We ran PBEsol on tetragonal Ga2 Li2 Y1 [I4/mmm, No. 139] and found that its unit cell volume is 180.5 Å³ and its number of formula units Z is 2. When monoclinic Br1 Pt1 Te2 [C2/m, No. 12] is calculated with r2SCAN+rVV10, the unit cell volume (16 atoms) is 441.1 Å³. When Na2BaSiO4 [I-42m] is calculated with r²SCAN, the unit cell volume is 225.0 Å³ and the number of formula units Z is 2. When hexagonal Mg6 Sr1 Zn4 [P-6m2, No. 187] is calculated with MACE-MPA-0 (machine-learned potential), the unit cell volume is 237.3 Å³, the number of formula units Z is 1 and the volume per atom is 21.57 Å³. We ran PBE on zinc-blende beryllium telluride and found that its unit cell volume (8 atoms) is 181.9 Å³. When orthorhombic dicobalt carbide [Pnnm, No. 58] is calculated with r²SCAN, the unit cell volume is 54.06 Å³, the number of atoms in the cell is 6 and the volume per atom is 9.010 Å³. We ran HSE06 on Ga2AlN2Sb [Cm] and found that its unit cell volume (12 atoms) is 180.8 Å³ and its volume per atom is 15.07 Å³. When RuPt [R-3m] is calculated with LDA, the unit cell volume (hexagonal axes) is 83.69 Å³ and the number of formula units Z is 3. When trigonal Hf1 Mo1 N2 [P3m1, No. 156] is calculated with MACE-MPA-0 (machine-learned potential), the unit cell volume is 88.14 Å³ and the number of atoms in the cell is 8. When tetragonal Al1 Cu1 Mg2 S4 [I-42m, No. 121] is calculated with HSE06, the unit cell volume is 331.2 Å³ and the number of atoms in the cell is 16. When PbSi7C2 [Imm2] is calculated with rMS-RPBEl, the unit cell volume (20 atoms) is 317.2 Å³. We ran r2SCAN+rVV10 on monoclinic Cs2 Se1 Te2 V1 [C2/m, No. 12] and found that its unit cell volume (Z = 4) is 995.3 Å³ and its volume per atom is 41.47 Å³. We ran SG4 on hexagonal Ag3 Au2 Y3 [P-62m, No. 189] and found that its unit cell volume (Z = 1) is 175.3 Å³ and its volume per atom is 21.91 Å³. When hexagonal Hf2 Mn3 Nb1 [P6_3/mmc, No. 194] is calculated with r²SCAN, the unit cell volume is 201.5 Å³ and the number of formula units Z is 2. When monoclinic Cl18 N4 P6 [P2_1/m, No. 11] is calculated with r2SCAN+rVV10, the unit cell volume (Z = 2) is 1351 Å³ and the volume per atom is 24.12 Å³. When TiNbAu [P4/nmm] is calculated with r²SCAN, the unit cell volume is 103.4 Å³ and the number of formula units Z is 2. We ran LDA on zinc-blende indium(III) phosphide and found that its unit cell volume is 197.0 Å³, its number of atoms in the cell is 8 and its volume per atom is 24.63 Å³. When CaIrN [P42/mmc] is calculated with HSE06 (remark: doubtful: it relaxed to a cell whose proportions differ from the given one's by over 8%), the unit cell volume (Z = 2) is 99.72 Å³. We ran PBEsol on orthorhombic Ba3 O8 Sn2 Sr1 [Amm2, No. 38] and found that its unit cell volume is 444.5 Å³ and its number of atoms in the cell is 28. When monoclinic As1 K3 Mg2 O6 [C2/m, No. 12] is calculated with r²SCAN, the unit cell volume (24 atoms) is 293.3 Å³. When triclinic As4 O1 S3 [P1, No. 1] is calculated with rVV10, the unit cell volume is 181.9 Å³, the number of formula units Z is 1 and the volume per atom is 22.74 Å³. When orthorhombic As1 Ce1 O2 Ti1 [Cmcm, No. 63] is calculated with r²SCAN, the unit cell volume is 305.0 Å³, the number of formula units Z is 4 and the volume per atom is 15.25 Å³. We ran PBE on Cd3ZnSe2Te2 [Cmm2] and found that its unit cell volume is 495.2 Å³ and its number of atoms in the cell is 16. When orthorhombic Li1 Ni3 Si1 [Cmcm, No. 63] is calculated with r²SCAN, the unit cell volume is 206.0 Å³ and the number of atoms in the cell is 20.